First-principles data

## ScTaO4 (scandium tantalate) [No. 14], at T = 600 K
r²SCAN results
lattice thermal conductivity (kL): 4.5 W/m-K
lattice thermal conductivity κl in the absence of isotopic disorder: 4.5 W/m-K
lattice thermal conductivity including grain-boundary scattering (100 nm grains): 3.8 W/m-K
lattice heat diffusivity: 1.4 mm²/s
ρc_v: 3.22 MJ/(m³ K)
heat-capacity-weighted phonon–phonon linewidth in per cent of frequency: 5.2

## BiB3O6 (BiBO) [No. 29], at T = 300 K
r²SCAN results
κL,a: 3.7 W/m-K
κL along b: 4.8 W/m-K
lattice thermal conductivity along the c axis: 6.9 W/m-K

## MgSeO4 (magnesium selenate) [No. 62], at T = 300 K
r²SCAN results
lattice thermal conductivity (kL): 3.0 W/m-K
lattice thermal conductivity κl in the absence of isotopic disorder: 3.0 W/m-K
lattice thermal conductivity including grain-boundary scattering (100 nm grains): 2.4 W/m-K
lattice heat diffusivity: 1.3 mm²/s
ρc_v: 2.37 MJ/(m³ K)
heat-capacity-weighted phonon–phonon linewidth in per cent of frequency: 3.8

## NaSrBO3 (sodium strontium orthoborate) [No. 14], at T = 300 K
r²SCAN results
κL,a: 1.9 W/m-K
κL along b: 1.7 W/m-K
lattice thermal conductivity along the c axis: 1.8 W/m-K

## Ca2NbWO6 [No. 14], at T = 600 K
r2SCAN+U results
lattice thermal conductivity (kL): 2.8 W/m-K
lattice thermal conductivity κl in the absence of isotopic disorder: 2.8 W/m-K
lattice thermal conductivity including grain-boundary scattering (100 nm grains): 2.4 W/m-K
lattice heat diffusivity: 0.89 mm²/s
ρc_v: 3.17 MJ/(m³ K)
heat-capacity-weighted phonon–phonon linewidth in per cent of frequency: 5.1

## Ti3VN4 [No. 221], at T = 600 K
r²SCAN results
remark: metallic, and in good metals electrons carry most of the heat; the lattice part leaves out scattering by electrons, so may be too high
lattice thermal conductivity (kL): 21 W/m-K
lattice thermal conductivity κl in the absence of isotopic disorder: 21 W/m-K
lattice thermal conductivity including grain-boundary scattering (100 nm grains): 11 W/m-K
lattice heat diffusivity: 5.1 mm²/s
ρc_v: 4.06 MJ/(m³ K)
heat-capacity-weighted phonon–phonon linewidth in per cent of frequency: 2.8

## Ba2AgTeO6 [No. 87], at T = 300 K
r²SCAN results
κL,a: 3.0 W/m-K
κL along b: 3.0 W/m-K
lattice thermal conductivity along the c axis: 1.7 W/m-K

## huntite-type lanthanum iron borate, at T = 600 K
r2SCAN+U results
lattice thermal conductivity (kL): 2.3 W/m-K
lattice thermal conductivity κl in the absence of isotopic disorder: 2.3 W/m-K
lattice thermal conductivity including grain-boundary scattering (100 nm grains): 2.2 W/m-K
lattice heat diffusivity: 0.67 mm²/s
ρc_v: 3.42 MJ/(m³ K)
heat-capacity-weighted phonon–phonon linewidth in per cent of frequency: 4.6

## CrGeNbO6 [P42nm], at 300 K
r2SCAN+U results
lattice thermal conductivity (kL): 14 W/m-K
lattice thermal conductivity κl in the absence of isotopic disorder: 14 W/m-K
lattice thermal conductivity including grain-boundary scattering (100 nm grains): 8.5 W/m-K
lattice heat diffusivity: 4.8 mm²/s
ρc_v: 2.87 MJ/(m³ K)
heat-capacity-weighted phonon–phonon linewidth in per cent of frequency: 1.4

## BaY2GeN4 [No. 63], at T = 600 K
r²SCAN results
lattice thermal conductivity (kL): 3.7 W/m-K
lattice thermal conductivity κl in the absence of isotopic disorder: 3.7 W/m-K
lattice thermal conductivity including grain-boundary scattering (100 nm grains): 2.8 W/m-K
lattice heat diffusivity: 1.5 mm²/s
ρc_v: 2.52 MJ/(m³ K)
heat-capacity-weighted phonon–phonon linewidth in per cent of frequency: 3.9

## GaPSe3S [P1], at 300 K
r2SCAN+rVV10 results
lattice thermal conductivity (kL): 4.4 W/m-K
lattice thermal conductivity κl in the absence of isotopic disorder: 4.5 W/m-K
lattice thermal conductivity including grain-boundary scattering (100 nm grains): 2.7 W/m-K
lattice heat diffusivity: 3.0 mm²/s
ρc_v: 1.50 MJ/(m³ K)
heat-capacity-weighted phonon–phonon linewidth in per cent of frequency: 0.98

## NbP2O7 (niobium(IV) pyrophosphate) [No. 4], at T = 300 K
r²SCAN results
κL,a: 2.7 W/m-K
κL along b: 2.1 W/m-K
lattice thermal conductivity along the c axis: 2.6 W/m-K